Simulation summary

Fe₂Co₃Ge (space group P3̄m1, trigonal) by r2SCAN meta-GGA → energy of formation -0.20 eV per atom
TiVSn₂S₈ (space group P3̄m1, trigonal), biaxially strained by -2.4% in the (0001) plane by PBEsol+DMFT → largest lasting moment of a d shell in the paramagnet 0.853 μB, largest instantaneous moment of a d shell 1.906 μB, mass enhancement of the quasiparticles 1.759
NaFe₂Mo₃O₁₂ (space group P1̄, triclinic) by r2SCAN+U → electron density of states mass 7.6 m_e, effective density of conduction states at 300 K 5.3e+20 per cm³, distance to the next conduction band of its spin 0.00 eV, hole density of states mass 11 m_e, effective density of valence states at 300 K 9.8e+20 per cm³, distance to the next valence band of its spin 0.03 eV
KCu₃Se₂ (space group C2/m, monoclinic) by r2SCAN + SOC (remark: The undoped crystal's own electrons and holes change the coefficient by 10 μV/K or more up to 10¹⁹ per cm³ at 600 K and up to 10²⁰ at 900 K, and the second set's often at heavier doping and lower temperature too. Those values, of which some even have their sign reversed, hang on the gap, and on giving electrons and holes the same relaxation time. r2SCAN usually makes a gap too narrow. HSE06 gives these bands a gap of 1.02 eV) → undoped conductivity over relaxation time (third, 300 K) 0.0013 ×10¹⁸ per Ω m s, undoped conductivity over relaxation time (third, 600 K) 0.13 ×10¹⁸ per Ω m s, undoped conductivity over relaxation time (third, 900 K) 0.72 ×10¹⁸ per Ω m s
SrZrTeO₆ (space group P312, trigonal) by HSE06 hybrid DFT → calculated band gap 4.64 eV
RbAs (space group Cmcm), on the lattice of CsAs by HSE06 hybrid DFT → density of states within about 0.2 eV of the Fermi level 0.365 states/eV per atom
ordered In₀.₄Al₀.₆P₀.₄As₀.₆ (space group Cm, monoclinic), neutral Al-on-P antisite defect (Al_P) (next to 4 Al), 30-atom simulation cell by DD-RSH-CAM → largest spin moment on one atom 0.192 μB
Ta5Si3 on Si(001), with segregated As by r2SCAN meta-GGA → interface energy 1.51 J/m²
MoNi₆Au (space group P4/mmm, tetragonal) by r2SCAN meta-GGA → net moment 0.00 μB per atom
V₃B₄ (space group Immm, orthorhombic) by HISS → density of states within about 0.2 eV of the Fermi level 0.263 states/eV per atom
Cs5TlCl6 (space group C2/m) by r2SCAN+rVV10 → band centre from the valence band top (filled shells, Cl 3p) -1.00 eV
RbAuI3 (space group C2/m) by HSE06 + SOC → undoped conductivity over relaxation time (600 K) 0.0061 ×10¹⁸ per Ω m s, undoped conductivity over relaxation time (900 K) 0.12 ×10¹⁸ per Ω m s
BaCdIn₃ (space group I4̄m2, tetragonal), [100] axis strained by +2%, remaining dimensions unchanged by PET-MAD-S 1.6 (machine-learned potential) (remark: without LO-TO splitting) → top optical phonon 154 cm⁻¹
Cd3ZnO4 (space group Cmmm), electrons by r2SCAN + SOC (remark: The undoped crystal's own electrons and holes change the coefficient by 10 μV/K or more up to 10¹⁸ per cm³ at 300 K, up to 10¹⁹ at 600 K and up to 10¹⁹ at 900 K, and the second set's often at heavier doping and lower temperature too. Those values hang on the gap, and on giving electrons and holes the same relaxation time. r2SCAN usually makes a gap too narrow. HSE06 gives these bands a gap of 0.92 eV) → Seebeck coefficient at 900 K (doping 1e+18 per cm³) -36 μV/K, Seebeck coefficient at 900 K (doping 1e+19 per cm³) -54 μV/K, Seebeck coefficient at 900 K (doping 1e+20 per cm³) -75 μV/K
CaPt₂Si₂ (space group P4/nmm, tetragonal) by r2SCAN meta-GGA → interband ε2 (3 eV) 6.9, interband ε2 (5 eV) 6.3
Li₆Nb₂O₇ (space group P1̄, triclinic), electron carriers by HSE06 + SOC → Seebeck coefficient at 600 K (doping 1e+18 per cm³) -592 μV/K, Seebeck coefficient at 600 K (doping 1e+19 per cm³) -395 μV/K, Seebeck coefficient at 600 K (doping 1e+20 per cm³) -208 μV/K, Seebeck coefficient at 600 K (doping 1e+21 per cm³) -83 μV/K
ordered Hg₀.₅Zn₀.₅Se (space group Pna2₁, orthorhombic), Se-site F (F_Se), under growth conditions most conducive to the defect, on the 4a site at (0.07, 0.61, 0.65) by r2SCAN+rVV10 with HSE06 band edges → formation energy with Fermi level in mid gap 0.76 eV
Ga₅O₇ (space group Pc, monoclinic) by r2SCAN meta-GGA → shear modulus 56 GPa, Young's modulus 148 GPa
ScRhB₄ (space group Cmmm, orthorhombic) by r2SCAN meta-GGA (remark: metallic, and in good metals electrons carry most of the heat) → bulk over shear modulus 1.50, longitudinal sound speed 8.91 km/s, transverse sound speed 5.30 km/s, mean sound speed 5.87 km/s, Debye temperature 826 K, minimum lattice thermal conductivity 2.4 W/(m K)
CoNi (space group P4/nmm) by r2SCAN meta-GGA → width of hyperbolic range 0.00 eV, mean interband ε2 from 800 to 2500 nm 41
Cs2Fe(SO4)2·6H2O (space group P21/c) by r2SCAN+U → shear modulus 8.7 GPa, Young's modulus 23.5 GPa, Poisson ratio 0.35, density 2.82 g/cm³, hydrostatic bulk modulus 25.4 GPa, universal anisotropy index 0.84 [observed: density 2.791 g/cm³ (293 K)]
pyrite-type PtSb2 (space group Pa-3) by r2SCAN meta-GGA → shear modulus 70.7 GPa, Young's modulus 177 GPa, Poisson ratio 0.25, density 10.6 g/cm³, hydrostatic bulk modulus 118 GPa, universal anisotropy index 0.31 [observed: density 10.964 g/cm³ (300 K)]
LiCuCO3 (space group P21/c) by r2SCAN meta-GGA → energy above hull 35 meV/atom, cohesive energy 5.06 eV/atom, density 3.72 g/cm³
NaIn₂TiBr₆ (space group P1̄, triclinic) by r2SCAN+U+rVV10 shifted to the HSE06 gap → calculated onset above band gap 0.16 eV, onset of direct absorption at 10 per μm 3.94 eV, direct absorption at 589 nm 0.00 per μm, efficiency of an ideal solar cell 0.5 μm thick by direct absorption 9.9 %
CMo₂ (space group P3̄m1, trigonal), +1.5% (101̄0) biaxial strain, out-of-plane dimension fixed by r2SCAN meta-GGA → density of states within about 0.2 eV of the Fermi level 0.494 states/eV per atom, mean Fermi velocity 6.214 10⁵ m/s, energy relative to the unstrained cell 11.65 meV/atom, mean in-plane stress, positive in tension 9.502 GPa
C₁₁H₈FeN₄O₇ (space group P1̄, triclinic) by r2SCAN+rVV10 → energy of formation -0.40 eV per atom
Ba₃MoO₆ (space group C2/m, monoclinic), biaxially strained by +2% in the (010) plane by HSE06 hybrid DFT → calculated band gap 3.28 eV
PdCu₄ (space group Cmmm, orthorhombic), (1 5 1) surface by r2SCAN meta-GGA → work function 4.81 eV
Na₂Mg(SO₄)₂·4H₂O (space group P2₁/c, monoclinic) by r2SCAN shifted to the HSE06 gap → onset of direct absorption at 1 per μm 8.56 eV, calculated onset above band gap 1.27 eV, onset of direct absorption at 10 per μm 9.29 eV, direct absorption at 589 nm 0.00 per μm, efficiency of an ideal solar cell 0.5 μm thick by direct absorption 0.0 %
F-43m TmNiSb(110) on P63/mmc MoTe2(0001) by r2SCAN+rVV10 with HSE06 band edges (remark: 4f levels left out) → valence offset (film less substrate) 0.761 eV, conduction offset (film less substrate) -0.0646 eV
La₃GaSn₆ (space group Cmmm, orthorhombic) by r2SCAN meta-GGA (remark: metallic, and in good metals electrons carry most of the heat) → bulk over shear modulus 1.95, longitudinal sound speed 3.64 km/s, transverse sound speed 2.01 km/s, mean sound speed 2.24 km/s, Debye temperature 219 K, minimum lattice thermal conductivity 0.46 W/(m K)
SrRh₅P₃ (space group Cmcm, orthorhombic) by r2SCAN meta-GGA → states at the Fermi level per eV per atom of its element (Sr 4d) 0.12, states at the Fermi level per eV per atom of its element (Rh 4d) 0.39, states at the Fermi level per eV per atom of its element (P 3p) 0.18